{"formula": "CeReH₉", "sg": "P6₃/mmc", "xc": "r²SCAN", "energy above the convex hull [meV per atom]": 0.0, "atomization energy per atom [eV/atom]": 3.21, "electronic density of states at the Fermi level N(EF) [per eV per atom]": 0.20, "unenhanced Sommerfeld coefficient γ [mJ/(mol K²)]": 5.3, "density [g/cm3]": 5.95, "DFT+SOC formation energy [eV/atom]": -0.242}
{"formula": "Zr₂Rh₅Pt", "sg": "Pbam", "xc": "r²SCAN", "energy above the convex hull [meV per atom]": 0.0, "atomization energy per atom [eV/atom]": 6.36, "electronic density of states at the Fermi level N(EF) [per eV per atom]": 0.64, "unenhanced Sommerfeld coefficient γ [mJ/(mol K²)]": 12.16, "density [g/cm3]": 12.09, "DFT+SOC formation energy [eV/atom]": -0.824}
{"formula": "Bi₃AsSe₂", "sg": "C2/c", "xc": "r²SCAN+rVV10", "energy above the convex hull [meV per atom]": 125, "atomization energy per atom [eV/atom]": 2.82, "electronic density of states at the Fermi level N(EF) [per eV per atom]": 0.50, "unenhanced Sommerfeld coefficient γ [mJ/(mol K²)]": 7.02, "density [g/cm3]": 8.70, "DFT+SOC formation energy [eV/atom]": -0.120}
{"formula": "Zr₃Ta₂C₅", "sg": "R3̄m", "xc": "r²SCAN", "entropy of lattice vibrations at 50 K [J/(mol K)]": 9, "entropy of lattice vibrations at 100 K [J/(mol K)]": 44, "entropy of lattice vibrations at 200 K [J/(mol K)]": 118, "entropy of lattice vibrations at 298 K [J/(mol K)]": 184, "entropy of lattice vibrations at 600 K [J/(mol K)]": 332, "entropy of lattice vibrations at 1000 K [J/(mol K)]": 453}
{"formula": "Ti₂VPt₅", "sg": "Ibam", "xc": "r²SCAN", "energy above the convex hull [meV per atom]": 27, "atomization energy per atom [eV/atom]": 6.19, "electronic density of states at the Fermi level N(EF) [per eV per atom]": 0.64, "unenhanced Sommerfeld coefficient γ [mJ/(mol K²)]": 12.08, "density [g/cm3]": 15.41, "DFT+SOC formation energy [eV/atom]": -0.869}
{"formula": "Ni₃AuGe₆", "sg": "R3̄m", "xc": "r²SCAN", "energy above the convex hull [meV per atom]": 37, "atomization energy per atom [eV/atom]": 4.19, "electronic density of states at the Fermi level N(EF) [per eV per atom]": 0.32, "unenhanced Sommerfeld coefficient γ [mJ/(mol K²)]": 7.6, "density [g/cm3]": 8.56, "DFT+SOC formation energy [eV/atom]": -0.123}
{"formula": "amorphous Al₀.₆₆Nb₀.₂₇Hf₀.₀₇O₁.₈₁", "xc": "r²SCAN+rVV10", "remark": "a learned potential made the glass", "lattice vibrational entropy at 300 K [k_B per atom]": 1.84, "vibrational zero-point energy [meV per atom]": 83.2}
{"formula": "Ca₂MgSn₂", "sg": "P4/mbm", "xc": "r²SCAN", "energy above the convex hull [meV per atom]": 82, "atomization energy per atom [eV/atom]": 3.09, "electronic density of states at the Fermi level N(EF) [per eV per atom]": 0.33, "unenhanced Sommerfeld coefficient γ [mJ/(mol K²)]": 3.95, "density [g/cm3]": 3.97, "DFT+SOC formation energy [eV/atom]": -0.609}
{"formula": "Y₂Ru₅Zn₅", "sg": "Pmmm", "xc": "r²SCAN", "energy above the convex hull [meV per atom]": 73, "atomization energy per atom [eV/atom]": 4.12, "electronic density of states at the Fermi level N(EF) [per eV per atom]": 0.64, "unenhanced Sommerfeld coefficient γ [mJ/(mol K²)]": 18.1, "density [g/cm3]": 8.48}
{"formula": "FeGeAsO", "sg": "Pmc21", "xc": "r²SCAN", "energy above the convex hull [meV per atom]": 336, "atomization energy per atom [eV/atom]": 3.99, "electronic density of states at the Fermi level N(EF) [per eV per atom]": 0.04, "unenhanced Sommerfeld coefficient γ [mJ/(mol K²)]": 0.40, "density [g/cm3]": 5.10}
{"formula": "Ni4RhCu3", "sg": "P2/c", "xc": "r²SCAN", "energy above the convex hull [meV per atom]": 55, "atomization energy per atom [eV/atom]": 4.41, "electronic density of states at the Fermi level N(EF) [per eV per atom]": 0.84, "unenhanced Sommerfeld coefficient γ [mJ/(mol K²)]": 15.92, "density [g/cm3]": 9.66}
{"formula": "Y₅Sn₄", "sg": "Pnma", "xc": "r²SCAN", "energy above the convex hull [meV per atom]": 0.0, "atomization energy per atom [eV/atom]": 4.63, "electronic density of states at the Fermi level N(EF) [per eV per atom]": 0.47, "unenhanced Sommerfeld coefficient γ [mJ/(mol K²)]": 9.99, "density [g/cm3]": 5.97, "DFT+SOC formation energy [eV/atom]": -0.893}
{"formula": "Tl₂MnGeTe₄", "sg": "I4̄2m", "xc": "r²SCAN+rVV10", "isochoric heat capacity CV at T = 50 K [J/(mol K)]": 120.8, "isochoric heat capacity CV at T = 100 K [J/(mol K)]": 165.6, "isochoric heat capacity CV at T = 200 K [J/(mol K)]": 188.8, "isochoric heat capacity CV at T = 298 K [J/(mol K)]": 194.4, "isochoric heat capacity CV at T = 600 K [J/(mol K)]": 198.4, "isochoric heat capacity CV at T = 1000 K [J/(mol K)]": 199.2}
{"formula": "Li₄Ca₃O₅", "sg": "R3̄m", "xc": "r²SCAN, harmonic", "ratio of upper to lower edge energy of the lowest-energy phonon gap with the r2SCAN meta-GGA (taken as 1 if gapless)": 1, "DFT-r2SCAN zero point energy [meV per atom]": 66.7, "vibrational entropy S_vib at 298 K (r2SCAN) [J/(mol K)]": 196, "volumetric lattice heat capacity CV/V at 298 K from r2SCAN harmonic phonons [MJ/(m³·K)]": 2.92}
{"formula": "crystalline Ag₅Zn₈", "xc": "r²SCAN", "volume change relative to the constituent elements [%]": -0.829, "formation enthalpy [kJ/mol]": -44.6, "energy with respect to the most stable combination of other phases [kJ/mol]": -14, "E [GPa]": 151, "incompressibility [GPa]": 104, "shear modulus (μ) [GPa]": 60}
{"formula": "AuSn", "sg": "Pnma", "xc": "r²SCAN", "isochoric heat capacity CV at T = 50 K [J/(mol K)]": 32.4, "isochoric heat capacity CV at T = 100 K [J/(mol K)]": 44.0, "isochoric heat capacity CV at T = 200 K [J/(mol K)]": 48.4, "isochoric heat capacity CV at T = 298 K [J/(mol K)]": 49.2, "isochoric heat capacity CV at T = 600 K [J/(mol K)]": 49.8, "isochoric heat capacity CV at T = 1000 K [J/(mol K)]": 49.8, "expt.": "AuSn (P63/mmc): heat capacity 12.06 cal/(mol K) (298.15 K)"}